DFT results

V4IrAu (space group P4/mmm, No. 123)
functional: DFT (PBEsol)
volume of the conventional unit cell: 82.86 Å³
number of atoms in the cell: 6

MgCd2Se3 (space group P2_1, No. 4)
functional: r2SCAN meta-GGA
volume of the conventional unit cell (Z = 2): 335.7 Å³

Ba2ScPd3Sb4 (space group P-4m2, No. 115)
functional: r²SCAN+rVV10
volume of the conventional unit cell: 253.0 Å³
number of atoms in the cell: 10
volume per atom: 25.30 Å³

Y3IrAl3Ge2 (space group P-62m)
functional: r2SCAN meta-GGA
volume of the conventional unit cell (Z = 1): 177.1 Å³

Ba2RhN (space group P4/mmm)
functional: r²SCAN+rVV10
volume of the conventional unit cell: 121.2 Å³
number of formula units Z: 1

CrVSiO4F (space group C2/c, No. 15)
functional: r2SCAN meta-GGA
volume of the conventional unit cell: 371.2 Å³
number of atoms in the cell: 32

Be3CdS2Se2 (space group R3m, No. 160)
functional: SevenNet-l3i5 (machine-learned potential)
volume of the conventional unit cell (hexagonal axes): 436.9 Å³
number of atoms in the cell: 24

zinc-blende ZnO
functional: revPBE+D3(BJ)
volume of the conventional unit cell: 96.85 Å³
number of formula units Z: 4

Tl2Ag2SeS (space group Ima2, No. 46)
functional: DFT (PBEsol)
volume of the conventional unit cell: 1127 Å³
number of formula units Z: 8

Ba2Zn6GaAl (space group C2/m, No. 12)
functional: r2SCAN meta-GGA
volume of the conventional unit cell: 455.0 Å³
number of atoms in the cell: 20

Ti3IrCo2 (space group P-3m1, No. 164)
functional: SevenNet-l3i5 (machine-learned potential)
volume of the conventional unit cell: 167.9 Å³
number of formula units Z: 2

BSi2As (space group I-42d, No. 122)
functional: MACE-MPA-0 (machine-learned potential)
volume of the conventional unit cell (16 atoms): 258.1 Å³

LiCu4Mg5(SO4)5F5 (space group P-1, No. 2)
functional: r2SCAN meta-GGA
volume of the conventional unit cell: 924.0 Å³
number of formula units Z: 2

Fe10OF19 (space group Amm2, No. 38)
functional: r²SCAN+U
volume of the conventional unit cell (Z = 2): 724.8 Å³

Sc2Cd2InGaC4 (space group I-42m, No. 121)
functional: DFT (PBE)
volume of the conventional unit cell: 331.6 Å³
number of formula units Z: 2

ZrTiSi4 (space group F222, No. 22)
functional: DFT (PBE)
volume of the conventional unit cell: 372.2 Å³
number of atoms in the cell: 24

Ba3SnN (space group P6_3/mmc, No. 194)
functional: r2SCAN meta-GGA
volume of the conventional unit cell: 346.2 Å³
number of atoms in the cell: 10

CdS (space group R3m)
functional: DFT (PBEsol)
volume of the conventional unit cell (hexagonal axes): 741.1 Å³
number of atoms in the cell: 30
volume per atom: 24.70 Å³

C5H10N2Te2 (space group C2/c)
functional: r²SCAN+D3(BJ)
volume of the conventional unit cell (76 atoms): 821.7 Å³
volume per atom: 10.81 Å³

Fe3Ni4Pt (space group I4/mmm, No. 139)
functional: DFT-LDA
volume of the conventional unit cell: 176.2 Å³
number of atoms in the cell: 16

V2RuIrO8 (space group P2/m, No. 10)
functional: PET-OMat-S (machine-learned potential)
remark: doubtful: it relaxed to a cell whose proportions differ from the given one's by over 8%
volume of the conventional unit cell: 127.7 Å³
number of atoms in the cell: 12

Na4In4As3P (space group P1, No. 1)
functional: r2SCAN meta-GGA
volume of the conventional unit cell (12 atoms): 318.0 Å³

NaPmTe2 (space group R-3m, No. 166)
functional: r²SCAN+rVV10
volume of the conventional unit cell (hexagonal axes, Z = 3): 389.0 Å³

CeSn (space group P6_3/mmc, No. 194)
functional: HSE06 hybrid DFT
volume of the conventional unit cell: 128.2 Å³
number of atoms in the cell: 4
volume per atom: 32.05 Å³